Simulation summary

Nb2VCo9 in P4/mmm was studied in r²SCAN, where its reflectivity at 450 nm equals 67 %, its reflectivity at 550 nm equals 65 %, its reflectivity at 633 nm equals 66 % and its reflectivity at 650 nm equals 66 %.
PdPt₂Cu₅ in I4/mmm, #139 was studied in r²SCAN, where its reflectivity at 450 nm equals 56 %, its reflectivity at 550 nm equals 64 %, its reflectivity at 633 nm equals 67 % and its reflectivity at 650 nm equals 67 %.
SrPdAuZn in R3m was studied in r²SCAN, where its reflectivity at 450 nm equals 47 %, its reflectivity at 550 nm equals 56 %, its reflectivity at 633 nm equals 66 % and its reflectivity at 650 nm equals 68 %.
Within r²SCAN, Ba4Bi3ZnO12 in Im-3m is found to have a reflectivity at 450 nm of 16 %, a reflectivity at 550 nm of 19 %, a reflectivity at 633 nm of 15 % and a reflectivity at 650 nm of 14 %.
Within r²SCAN, GdSi in Pnma is found to have a reflectivity at 450 nm of 44 %, a reflectivity at 550 nm of 42 %, a reflectivity at 633 nm of 43 % and a reflectivity at 650 nm of 43 %.
Ta₆ReTc in I4/mmm, #139 was studied in r²SCAN, where its reflectivity at 450 nm equals 50 %, its reflectivity at 550 nm equals 50 %, its reflectivity at 633 nm equals 58 % and its reflectivity at 650 nm equals 60 %.
Ru₃Ir in Pmmn, #59 was studied in r²SCAN, where its reflectivity at 450 nm equals 73 %, its reflectivity at 550 nm equals 70 %, its reflectivity at 633 nm equals 66 % and its reflectivity at 650 nm equals 65 %.
Ti₃Ni₄Si₄ in Immm, #71 was studied in r²SCAN, where its reflectivity at 450 nm equals 47 %, its reflectivity at 550 nm equals 53 %, its reflectivity at 633 nm equals 54 % and its reflectivity at 650 nm equals 54 %.